{"formula": "Cu₄SiGeS₄Te₂", "sg": "Cm, #8", "xc": "DFT-r2SCAN", "average distance from Ge to its 2 nearest neighbors [Å]": 2.236, "average distance from Si to its 2 nearest neighbors [Å]": 2.135}